First-principles data

Crystal & Symmetry & Case & Functional & Remark & Result \\
\hline
Ti2VO6 & Pnnm & - & r²SCAN+U & - & O a-axis RMS displacement at 298 K 0.076 Å; square root of the b-axis mean-square displacement of O at 298 K 0.068 Å; rms thermal displacement of O atoms parallel to c at 298 K 0.074 Å \\
In$_{2}$GaAlN$_{4}$ & P$\bar{4}$2m, No. 111 & -3% equibiaxial strain in (001) & r2SCAN & - & (001) out-of-plane strain 3.346 % \\
monolayer MoS$_2$ stacked on monolayer PtO$_2$ & - & - & r²SCAN+rVV10 with HSE06 band edges & this method failed a lab check: barrier for holes & barrier height for holes going from PtO$_2$ to MoS$_2$ -1.92 eV \\
Ga$_3$RuMg$_3$Ge$_2$ & P$\bar{6}$2m & - & r2SCAN & - & calculated bandgap 0.00 eV \\
InCuSeS & Pm & 2/2 superlattice & HSE06 & - & m$_e$* 0.11 m_e \\
BiEr$_2$Na$_3$S$_6$ & C2/m & - & r2SCAN & - & atomic volume 22.7 Å^3/atom \\
Rb$_2$Sb$_2$OF$_{10}$ & P2$_1$/c & - & r²SCAN+SOC & - & VB spin splitting 0.00 meV; linear-in-k valence-band spin-splitting parameter 0.00 eV Å; conduction-band spin splitting 0.00 meV; coefficient α of the linear-in-k spin splitting in the conduction band 0.00 eV Å \\
Be$_3$Pd$_2$Rh & P4/mmm & - & r2SCAN & - & real part ε$_1$ of the complex permittivity for 633 nm light -2.0; imaginary relative permittivity (2nk) at 633 nm 20 \\
ZnCuP & R3m & - & r2SCAN & - & bulk modulus B$_0$ 90 GPa \\
inverse spinel Ga$_2$NiO$_4$ & P4$_1$22 & - & r²SCAN+U & - & first-order pressure coefficient of the electronic gap 26.9 meV/GPa; calculated change in band gap per unit volumetric strain -5.73 eV; calculated slope of the minimum direct gap vs. ln(V/V$_0$) -5.91 eV; volume dependence of the magnetic moment, ∂ln m/∂ln V 0.01; hydrostatic bulk modulus 213 GPa \\
BiCeNa$_2$Se$_4$ & P2/m & - & r²SCAN+rVV10 shifted to the HSE06 gap & - & absorption threshold for vertical transitions at α = 10 μm⁻¹ 4.36 eV; direct optical absorption coefficient α at λ = 589 nm 0.00 per μm \\
2H-AlN & - & S$_\text{N}$-Si$_\text{Al}$ associate & HSE06 & - & (1+/2+) CTL above the VBM 4.19 eV; (1+/2+) CTL below the CBM 1.41 eV; (0/1+) CTL above the VBM 4.31 eV; donor ionization energy (0/1+) 1.29 eV \\